Simulation summary

Q: What does r²SCAN+rVV10 give for triclinic C20H18N2O2S2 [P-1, #2]?
A: The energy above hull is 196 meV/atom, the cohesive energy is 5.04 eV/atom and the density is 1.56 g/cm³.

Q: What does HSE06+SOC give for holes in BaInGeF [P4/nmm]?
A: The Seebeck coefficient at 300 K (doping 1e+21 per cm³) is 23 μV/K.

Task: estimate the DFT (r2SCAN) result for the (321) face of cubic O12Sb5Y3 [I-43m, #217] (remark: may be polar).
Answer: surface energy 0.9 J/m²

Q: What does r²SCAN+rVV10 with HSE06 band edges give for Se vacancy in Ga4Se3S [P63mc] (site 2a at 0 0 0.36, in the growth that favours it most)?
A: The formation energy with Fermi level in mid gap is 1.52 eV.

Q: What does r²SCAN+rVV10 give for monoclinic BrCdS2Sb [C2/m, #12] (at T = 300 K)?
A: The median speed (heat carriers along the best direction) is 1.4 km/s and the median lifetime (heat carriers along the best direction) is 3.6 ps.

Task: estimate the DFT (PBEsol) result for the (11-20) surface of delafossite ScCuO2 [R-3m] (9.6 Å film).
Answer: surface electron affinity 2.0 eV

Task: estimate the DFT (r2SCAN) result for tetragonal Ag5CuF8 [I-4, #82].
Answer: vibrational free energy (50 K) 32 meV/atom, vibrational free energy (100 K) 27 meV/atom, vibrational free energy (298 K) -28 meV/atom, vibrational free energy (600 K) -170 meV/atom and vibrational free energy (1000 K) -418 meV/atom

Task: estimate the r²SCAN+rVV10 result for stannite CdCu2SiTe4 [I-42m, #121].
Answer: percent change of axes for 1 percent of volume (a) 0.32 and percent change of axes for 1 percent of volume (c) 0.36

Q: What does DFT (r2SCAN) give for MgZn3O4 [Pmn21]?
A: The specific heat at 300 K is 0.553 J/(g K).

Q: What does HSE06+SOC give for InxAl1−xN (x = 0.0625)/AlxGa1−xN (x = 0.4375) (substrate: GaN(0001)) (remark: this method failed a lab check: barrier for holes)?
A: The hole barrier from the first layer into the second is -0.268 eV.

Task: estimate the hybrid DFT (HSE06) result for orthorhombic Cs3S2Se2Ta [Fmm2, #42] ((001) biaxial strain, ε = -1%).
Answer: theoretical band gap 3.4 eV

Q: What does AM05+SOC give for Bi2O2Te [I4/mmm] (+1% uniaxial strain along [001])?
A: The density of states within about 0.2 eV of the Fermi level is 0.094 states/eV per atom.